| Compound | Space group | Method | Average volume per atom [Å³ per atom] |
|---|---|---|---|
| ScAlIn2 | #123 | PBEsol | 20.2 |
| Ba2MoO5 | #99 | r2SCAN+U | 17.8 |